Simulation summary

| Formula | Functional | Remark | Result |
|---|---|---|---|
| ZnS0.375Se0.625/GaAs0.75P0.25 on GaAs(110) | HSE06 + spin-orbit coupling | - | hole barrier from the first layer into the second -1.012 eV; calculated first layer's gap 2.407 eV; calculated second layer's gap 1.468 eV |
| β-AlGaO3/β-(In0.125Ga0.875)2O3 heterojunction on β-Ga2O3(001) | a dielectric-dependent hybrid + spin-orbit coupling | this method failed a lab check: barrier for holes | hole barrier from the first layer into the second -0.116 eV |
| β-AlGaO3/β-Al0.25In0.25Ga1.5O3 heterojunction on β-Ga2O3(−201) | a dielectric-dependent hybrid + spin-orbit coupling | this method failed a lab check: barrier for holes | hole barrier from the first layer into the second -0.303 eV |
| β-AlGaO3/β-Al0.5In0.25Ga1.25O3 heterojunction on β-Al0.5In0.25Ga1.25O3(010) | a dielectric-dependent hybrid + spin-orbit coupling | this method failed a lab check: barrier for holes | hole barrier from the first layer into the second -0.090 eV |
| SiGe (Ge fraction 0.875)/ZnSe heterojunction on Ge(110) | HSE06 + spin-orbit coupling | - | hole barrier from the first layer into the second 1.49 eV; calculated first layer's gap 0.767 eV; calculated second layer's gap 2.32 eV |
| Ba0.5Sr0.5Hf0.75Sn0.25O3/Ba0.5Sr0.5HfO3 on Ba0.5Sr0.5HfO3(001) | a dielectric-dependent hybrid + spin-orbit coupling | - | hole barrier from the first layer into the second -0.062 eV; calculated first layer's gap 6.394 eV; calculated second layer's gap 6.000 eV |
| β-(In0.25Ga0.75)2O3/β-Al0.25In0.5Ga1.25O3 heterojunction on β-Al0.25In0.5Ga1.25O3(−201) | a dielectric-dependent hybrid + spin-orbit coupling | this method failed a lab check: barrier for holes | hole barrier from the first layer into the second -0.056 eV |
| GaAs/In0.25Al0.75As0.25P0.75 heterojunction on GaAs(001) | HSE06 + spin-orbit coupling | - | hole barrier from the first layer into the second 0.696 eV; calculated first layer's gap 1.30 eV; calculated second layer's gap 2.00 eV |
| AlGaN (Al fraction 0.875)/AlGaN (Al fraction 0.0625) heterojunction on GaN(0001) | HSE06 + spin-orbit coupling | this method failed a lab check: barrier for holes | hole barrier from the first layer into the second -0.413 eV |
| Al0.4375Ga0.5625N/In0.1875Al0.3125Ga0.5N on GaN(0001) | HSE06 + spin-orbit coupling | this method failed a lab check: barrier for holes | hole barrier from the first layer into the second -0.279 eV |
| BaTiO3/KNb0.5Sb0.5O3 on KNb0.5Sb0.5O3(001) | a dielectric-dependent hybrid + spin-orbit coupling | - | hole barrier from the first layer into the second 0.619 eV; calculated first layer's gap 3.20 eV; calculated second layer's gap 4.53 eV |
| In0.375Al0.375Ga0.25P0.9375Sb0.0625/Ge on Ge(110) | HSE06 + spin-orbit coupling | - | hole barrier from the first layer into the second -1.034 eV; calculated first layer's gap 2.004 eV; calculated second layer's gap 0.716 eV |